First-principles data

| Crystal | Space group | Method | Result |
|---|---|---|---|
| NaHg₆Tl | P4/mmm | r2SCAN | imaginary part of the dielectric constant due to interband transitions at 0.5 eV 91; imaginary part of the dielectric constant due to interband transitions at 0.75 eV 46; imaginary part of the dielectric constant due to interband transitions at 1 eV 30; imaginary part of the dielectric constant due to interband transitions at 1.25 eV 18; imaginary part of the dielectric constant due to interband transitions at 1.5 eV 13; imaginary part of the dielectric constant due to interband transitions at 2 eV 13 |
| WAl6 | Cmcm | r2SCAN | imaginary part of the dielectric constant due to interband transitions at 0.5 eV 33; imaginary part of the dielectric constant due to interband transitions at 0.75 eV 31; imaginary part of the dielectric constant due to interband transitions at 1 eV 29; imaginary part of the dielectric constant due to interband transitions at 1.25 eV 20; imaginary part of the dielectric constant due to interband transitions at 1.5 eV 19; imaginary part of the dielectric constant due to interband transitions at 2 eV 27 |
| Ca₂IrGa₃ | R3̄m | r2SCAN | imaginary part of the dielectric constant due to interband transitions at 0.5 eV 66; imaginary part of the dielectric constant due to interband transitions at 0.75 eV 30; imaginary part of the dielectric constant due to interband transitions at 1 eV 30; imaginary part of the dielectric constant due to interband transitions at 1.25 eV 28; imaginary part of the dielectric constant due to interband transitions at 1.5 eV 24; imaginary part of the dielectric constant due to interband transitions at 2 eV 14 |
| Ca₂NiGe₃ | Fmmm | r2SCAN | imaginary part of the dielectric constant due to interband transitions at 0.5 eV 35; imaginary part of the dielectric constant due to interband transitions at 0.75 eV 33; imaginary part of the dielectric constant due to interband transitions at 1 eV 14; imaginary part of the dielectric constant due to interband transitions at 1.25 eV 9.1; imaginary part of the dielectric constant due to interband transitions at 1.5 eV 9.1; imaginary part of the dielectric constant due to interband transitions at 2 eV 13 |
| Ca₃Cu₈Ga | R3m | r2SCAN | imaginary part of the dielectric constant due to interband transitions at 3 eV 9.6; imaginary part of the dielectric constant due to interband transitions at 5 eV 5.5 |
| SrAu₂Al₂ | I4/mmm | r2SCAN | imaginary part of the dielectric constant due to interband transitions at 3 eV 4.3; imaginary part of the dielectric constant due to interband transitions at 5 eV 4.1 |
| Ca₂MgAg | Amm2 | r2SCAN | imaginary part of the dielectric constant due to interband transitions at 3 eV 1.7; imaginary part of the dielectric constant due to interband transitions at 5 eV 3.2 |
| Hf₆RuZn | I4/mmm | r2SCAN | imaginary part of the dielectric constant due to interband transitions at 3 eV 13; imaginary part of the dielectric constant due to interband transitions at 5 eV 8.8 |
| ScWC₂ | R3̄m | r2SCAN | imaginary part of the dielectric constant due to interband transitions at 0.5 eV 9.5; imaginary part of the dielectric constant due to interband transitions at 0.75 eV 12; imaginary part of the dielectric constant due to interband transitions at 1 eV 18; imaginary part of the dielectric constant due to interband transitions at 1.25 eV 19; imaginary part of the dielectric constant due to interband transitions at 1.5 eV 12; imaginary part of the dielectric constant due to interband transitions at 2 eV 13 |
| Ba₂AgAu₄Zn₃ | P4̄m2 | r2SCAN | imaginary part of the dielectric constant due to interband transitions at 0.5 eV 63; imaginary part of the dielectric constant due to interband transitions at 0.75 eV 36; imaginary part of the dielectric constant due to interband transitions at 1 eV 30; imaginary part of the dielectric constant due to interband transitions at 1.25 eV 25; imaginary part of the dielectric constant due to interband transitions at 1.5 eV 20; imaginary part of the dielectric constant due to interband transitions at 2 eV 16 |
| Pt3CuAu2 | P-3m1 | r2SCAN | imaginary part of the dielectric constant due to interband transitions at 0.5 eV 56; imaginary part of the dielectric constant due to interband transitions at 0.75 eV 50; imaginary part of the dielectric constant due to interband transitions at 1 eV 34; imaginary part of the dielectric constant due to interband transitions at 1.25 eV 26; imaginary part of the dielectric constant due to interband transitions at 1.5 eV 22; imaginary part of the dielectric constant due to interband transitions at 2 eV 18 |
| Ca₄Cu₃Ga | Pmm2 | r2SCAN | imaginary part of the dielectric constant due to interband transitions at 0.5 eV 91; imaginary part of the dielectric constant due to interband transitions at 0.75 eV 43; imaginary part of the dielectric constant due to interband transitions at 1 eV 22; imaginary part of the dielectric constant due to interband transitions at 1.25 eV 17; imaginary part of the dielectric constant due to interband transitions at 1.5 eV 14; imaginary part of the dielectric constant due to interband transitions at 2 eV 8.2 |
| Ca5Rh2Au | I4/mcm | r2SCAN | imaginary part of the dielectric constant due to interband transitions at 0.5 eV 63; imaginary part of the dielectric constant due to interband transitions at 0.75 eV 45; imaginary part of the dielectric constant due to interband transitions at 1 eV 31; imaginary part of the dielectric constant due to interband transitions at 1.25 eV 20; imaginary part of the dielectric constant due to interband transitions at 1.5 eV 19; imaginary part of the dielectric constant due to interband transitions at 2 eV 14 |
| CaCu5-type YFe5 | P6/mmm | r2SCAN | imaginary part of the dielectric constant due to interband transitions at 3 eV 15; imaginary part of the dielectric constant due to interband transitions at 5 eV 6.6 |
| MgIr2Zn | C2/m | r2SCAN | imaginary part of the dielectric constant due to interband transitions at 0.5 eV 28; imaginary part of the dielectric constant due to interband transitions at 0.75 eV 33; imaginary part of the dielectric constant due to interband transitions at 1 eV 27; imaginary part of the dielectric constant due to interband transitions at 1.25 eV 20; imaginary part of the dielectric constant due to interband transitions at 1.5 eV 20; imaginary part of the dielectric constant due to interband transitions at 2 eV 25 |
| YHf₂ZrN₄ | Imma | r2SCAN | imaginary part of the dielectric constant due to interband transitions at 3 eV 1.2; imaginary part of the dielectric constant due to interband transitions at 5 eV 3.8 |
| LaAu3In7 | R-3c | r2SCAN | imaginary part of the dielectric constant due to interband transitions at 0.5 eV 64; imaginary part of the dielectric constant due to interband transitions at 0.75 eV 78; imaginary part of the dielectric constant due to interband transitions at 1 eV 74; imaginary part of the dielectric constant due to interband transitions at 1.25 eV 55; imaginary part of the dielectric constant due to interband transitions at 1.5 eV 44; imaginary part of the dielectric constant due to interband transitions at 2 eV 28 |
| Mg₄NiPt₅ | P4/mmm | r2SCAN | imaginary part of the dielectric constant due to interband transitions at 3 eV 12; imaginary part of the dielectric constant due to interband transitions at 5 eV 5.3 |
| YbRhGe | Pnma | r2SCAN | imaginary part of the dielectric constant due to interband transitions at 0.5 eV 75; imaginary part of the dielectric constant due to interband transitions at 0.75 eV 47; imaginary part of the dielectric constant due to interband transitions at 1 eV 34; imaginary part of the dielectric constant due to interband transitions at 1.25 eV 28; imaginary part of the dielectric constant due to interband transitions at 1.5 eV 19; imaginary part of the dielectric constant due to interband transitions at 2 eV 14 |
| Sr₃Pd₂Sb₄ | C2/m | r2SCAN+rVV10 | imaginary part of the dielectric constant due to interband transitions at 3 eV 9.8; imaginary part of the dielectric constant due to interband transitions at 5 eV 7.7 |
| YPdGa₆ | P4/mmm | r2SCAN | imaginary part of the dielectric constant due to interband transitions at 0.5 eV 102; imaginary part of the dielectric constant due to interband transitions at 0.75 eV 52; imaginary part of the dielectric constant due to interband transitions at 1 eV 36; imaginary part of the dielectric constant due to interband transitions at 1.25 eV 31; imaginary part of the dielectric constant due to interband transitions at 1.5 eV 29; imaginary part of the dielectric constant due to interband transitions at 2 eV 27 |
| TmZn | Pm-3m | r2SCAN | imaginary part of the dielectric constant due to interband transitions at 3 eV 14; imaginary part of the dielectric constant due to interband transitions at 5 eV 5.1 |
| Sr₂Pd₄In₃Sn | P4̄m2 | r2SCAN | imaginary part of the dielectric constant due to interband transitions at 0.5 eV 89; imaginary part of the dielectric constant due to interband transitions at 0.75 eV 54; imaginary part of the dielectric constant due to interband transitions at 1 eV 43; imaginary part of the dielectric constant due to interband transitions at 1.25 eV 25; imaginary part of the dielectric constant due to interband transitions at 1.5 eV 20; imaginary part of the dielectric constant due to interband transitions at 2 eV 8.3 |
| Y₃Ir₂Al₉ | Immm | r2SCAN | imaginary part of the dielectric constant due to interband transitions at 0.5 eV 26; imaginary part of the dielectric constant due to interband transitions at 0.75 eV 29; imaginary part of the dielectric constant due to interband transitions at 1 eV 35; imaginary part of the dielectric constant due to interband transitions at 1.25 eV 37; imaginary part of the dielectric constant due to interband transitions at 1.5 eV 32; imaginary part of the dielectric constant due to interband transitions at 2 eV 24 |
| VFe₄Rh | F4̄3m | r2SCAN | imaginary part of the dielectric constant due to interband transitions at 3 eV 19; imaginary part of the dielectric constant due to interband transitions at 5 eV 7.1 |
| LaMgAl3 | I-4m2 | r2SCAN | imaginary part of the dielectric constant due to interband transitions at 3 eV 17; imaginary part of the dielectric constant due to interband transitions at 5 eV 6.5 |
| BaCuN | C2/c | r2SCAN | imaginary part of the dielectric constant due to interband transitions at 3 eV 5.4; imaginary part of the dielectric constant due to interband transitions at 5 eV 5.2 |
| Hf₅Ga₃B | P6₃/mcm | r2SCAN | imaginary part of the dielectric constant due to interband transitions at 0.5 eV 51; imaginary part of the dielectric constant due to interband transitions at 0.75 eV 44; imaginary part of the dielectric constant due to interband transitions at 1 eV 31; imaginary part of the dielectric constant due to interband transitions at 1.25 eV 24; imaginary part of the dielectric constant due to interband transitions at 1.5 eV 25; imaginary part of the dielectric constant due to interband transitions at 2 eV 21 |
| Ru₂AlSb | Fm3̄m | r2SCAN | imaginary part of the dielectric constant due to interband transitions at 3 eV 14; imaginary part of the dielectric constant due to interband transitions at 5 eV 6.2 |
| YHfNi2As2 | P63/mmc | r2SCAN | imaginary part of the dielectric constant due to interband transitions at 0.5 eV 14; imaginary part of the dielectric constant due to interband transitions at 0.75 eV 15; imaginary part of the dielectric constant due to interband transitions at 1 eV 15; imaginary part of the dielectric constant due to interband transitions at 1.25 eV 17; imaginary part of the dielectric constant due to interband transitions at 1.5 eV 15; imaginary part of the dielectric constant due to interband transitions at 2 eV 13 |
| Sc₄Rh₂PdIn | R3̄m | r2SCAN | imaginary part of the dielectric constant due to interband transitions at 3 eV 10; imaginary part of the dielectric constant due to interband transitions at 5 eV 11 |
| BaPdInSi2 | I4mm | r2SCAN | imaginary part of the dielectric constant due to interband transitions at 3 eV 11; imaginary part of the dielectric constant due to interband transitions at 5 eV 6.5 |